[DFT-r2SCAN] Cs2PdPu3O12 (space group C2/m): cell volume per atom = 17 Å3/atom
[r2SCAN+U] Ca3Co2Ge3O12 (space group Ia-3d): magnetization M = 0.0 Bohr magnetons per atom
[DFT-r2SCAN] amorphous-SiO2/mostly crystalline HfO2 interface with an oxide layer of Te at a dose of 10.9×10¹⁴ cations per cm² (remark: a learned potential made the glass; this method failed its lab check): threshold voltage shift = -0.941 V, extra thickness = 5.379 Å, per-cation energy referenced to the corresponding crystalline oxide = -0.047 eV
[DFT-r2SCAN] Ca-Mg-Cu compound Ca2Mg2Cu3 (space group C2/m): Im ε_inter at ħω = 3 eV = 5.3, Im ε_inter at ħω = 5 eV = 3.2
[DFT-r2SCAN] Sc2Ni5GaB2 (scandium nickel gallium boride) (space group P4/mbm): reflectance at 450 nm = 41 %, reflectance at 550 nm = 45 %, reflectance at 633 nm = 49 %, reflectance at 650 nm = 49 %
[r2SCAN+rVV10] C17H16N2S3 (space group P-1): energy above the convex hull = 187 meV/atom, atomization energy per atom = 4.92 eV atom⁻¹, mass per unit volume = 1.46 g/cc
[DFT-HSE06] K4BeAs2 (potassium beryllium arsenide) (space group R-3m): theoretical bandgap energy = 1.6 eV
[DFT-r2SCAN] Nb4MoSi3C8 (space group P3m1): theoretical bandgap energy = 0.0 eV
[GFN1-xTB (tight binding)] WSi5C6 (space group C222) (remark: without LO-TO splitting): maximum zone-center phonon frequency (no LO-TO splitting) = 708 cm^-1
[r2SCAN+rVV10] Sr2Bi2S5 (strontium bismuth sulfide) (space group P-3m1): Bader partial charge averaged over Sr sites = 1.51 e, Bader partial charge averaged over Bi sites = 1.35 e, Bader partial charge averaged over S sites = -1.14 e
[DFT-r2SCAN] Hf-Zr-Ni compound HfZr2Ni2 (space group P4/mbm): formation energy per atom = -0.3 eV atom⁻¹
[r2SCAN with HSE06 band edges] RhSbS3 (space group Pnma), substitutional Te on the Sb site (Te_{Sb}) (remark: further charges may be stable): full width at half maximum of the emission band at 300 K for hole capture at charge -1 = 0.30 eV
[r2SCAN+rVV10 shifted to the HSE06 gap] C8H14N4O6P2 (space group P-1): RI at 589 nm (vibration direction 52° from b) = 1.57, n(589 nm) at 28° from c = 1.79, refractive index at 589 nm for light polarized at 39° to a = 1.89
[PET-OMAD-S+D3(BJ) (machine-learned potential)] beta-V2O5 (space group P21/m), +2.4% biaxial strain in the (001) plane: lowest optical-branch frequency at the BZ center (negative for an imaginary mode) = 53.97 cm^-1
[r2SCAN+rVV10] C16H12BrMnN2O3S (space group P-1): Br 4p PDOS per atom integrated over occupied states = 5.5, occupied Br 4p band center relative to the valence band maximum = -1.56 eV
[DFT-HSE06] Bi7Nb3O18 (bismuth niobium oxide) (space group P1), O self-interstitial (O_{i}): (2-/0) level relative to the valence band maximum = 1.03 eV, (2-/0) level's depth below the conduction band minimum = 2.22 eV
[DFT-r2SCAN] LiInAs2O7 (space group C2): magnetization M = 0.0 Bohr magnetons per atom
[HSE06 with spin–orbit coupling] GaAs1−xSbx (x = 0.8125)/AlxGa1−xSb (x = 0.125) interface on a (001) InAs substrate: conduction band lineup (Al0.125Ga0.875Sb measured from GaAs0.1875Sb0.8125) = 0.317 eV, valence band lineup (GaAs0.1875Sb0.8125 measured from Al0.125Ga0.875Sb) = -0.005 eV, theoretical bandgap of GaAs0.1875Sb0.8125 = 0.422 eV, theoretical bandgap of Al0.125Ga0.875Sb = 0.733 eV
[DFT-r2SCAN] La13Al2 (space group P-1): ωp = 1.53 eV, vF,rms = 1.67 ×10⁵ m/s, ρλ = 38.0 ×10⁻¹⁶ Ω m², smallest principal plasma frequency = 1.44 eV, maximum plasma energy ħω_p = 1.66 eV, product of bulk resistivity and mean free path (ρ0λ) along the optimal axis = 32.8 ×10⁻¹⁶ Ω m²
[r2SCAN with HSE06 band edges] β-Li3TaO4 (space group C2/c), Li self-interstitial (Li_{i}), in the growth that favours it most: formation energy E_f of the defect with charge +1 for a Fermi level at the top of the valence band = -3.33 eV, formation energy E_f of the defect with charge 0 for a Fermi level at the top of the valence band = 1.65 eV
[DFT-r2SCAN] CsNa2NpO5 (space group Immm), 237Np Mössbauer spectrum: Np isomer shift δ (vs. NpAl2) = -81 mm/s, electric quadrupole interaction parameter eQV_zz for neptunium = -98.92 mm/s, neptunium electric field gradient (Vzz) = -50.6 ×10²¹ V/m², asymmetry parameter of the electric field gradient at Np = 0.07
[DFT-r2SCAN] Sr-Y-Zn compound SrYZn (space group P4/nmm): cell volume per atom = 32 Å3/atom
[DFT-r2SCAN] NiRh2ZnC (nickel rhodium zinc carbide) (space group P4/mmm): Im ε_inter at ħω = 3 eV = 13, Im ε_inter at ħω = 5 eV = 9.9
[PBEsol+U] Sr-Y-Ir compound SrYIr4 (space group F-43m): density of electronic states g(E) within roughly 0.2 eV on either side of the Fermi level = 0.923 states/eV per atom
[DD-RSH-CAM] HfZrO4 (space group Cmmm), Ti on Zr's site: (2-/-) level relative to the valence band maximum = 5.54 eV
[DFT-HSE06] AlN (aluminum nitride), substitutional Hf on the Al site next to substitutional O on the N site (Hf_{Al}–O_{N}): pairing energy ((Hf_{Al}–O_{N})^{2+} formed from Hf_{Al}^{+} + O_{N}^{+}, positive if bound) = -0.62 eV, pairing energy ((Hf_{Al}–O_{N})^{+} formed from Hf_{Al}^{0} + O_{N}^{+}, positive if bound) = 0.32 eV, pairing energy ((Hf_{Al}–O_{N})^{0} formed from Hf_{Al}^{0} + O_{N}^{0}, positive if bound) = 1.43 eV, pairing energy ((Hf_{Al}–O_{N})^{-} formed from Hf_{Al}^{0} + O_{N}^{-}, positive if bound) = 1.54 eV, pairing energy ((Hf_{Al}–O_{N})^{2-} formed from Hf_{Al}^{-} + O_{N}^{-}, positive if bound) = 1.73 eV
[DFT (LDA)] RbMnS2 (rubidium manganese sulfide) (space group I-4m2), on the lattice of RbMnSe2: element-resolved orbital moment for the most magnetic element = 0.009 μB
[PBE0] ferroelectric orthorhombic HfO2, substitutional Ti on the Hf site next to a Hf-site vacancy (Ti_{Hf}–V_{Hf}) (remark: Ti_Hf–v_Hf(-5) may not be converged; Ti_Hf–v_Hf can rearrange into a lower defect; v_Hf(-4) may not be converged; v_Hf can rearrange into a lower defect): pairing energy ((Ti_{Hf}–V_{Hf})^{5-} formed from Ti_{Hf}^{-} + V_{Hf}^{4-}, positive if bound) = -0.40 eV
[DFT-r2SCAN] Pu-In compound PuIn3 (space group Pm-3m), (111) face, PuIn3-terminated, with PuIn3 beneath: WF = 3.7 eV
[r2SCAN+U] NaCuF3 (space group P21/c): average volume of sodium atoms by Bader partitioning = 8.0 Å^3, average volume of copper atoms by Bader partitioning = 8.9 Å^3, average volume of fluorine atoms by Bader partitioning = 13.7 Å^3
[r2SCAN+rVV10] Sr2CaP2 (space group Cmc21), at 300 K: intragrain lattice thermal conductivity along a for a grain size of 100 nm = 1.7 W m-1 K-1, κL ∥ b (within one 100 nm grain) = 1.1 W m-1 K-1, intragranular κ_lat along the c axis (grain size 100 nm) = 1.2 W m-1 K-1
[HSE06 with spin–orbit coupling] Bi2Se3 (bismuth selenide) (space group P2_1/m), electrons: Seebeck coefficient (1e+18 cm⁻³ doping, 600 K) = -462 μV/K, Seebeck coefficient (1e+19 cm⁻³ doping, 600 K) = -290 μV/K, Seebeck coefficient (1e+20 cm⁻³ doping, 600 K) = -148 μV/K, Seebeck coefficient (1e+21 cm⁻³ doping, 600 K) = -25 μV/K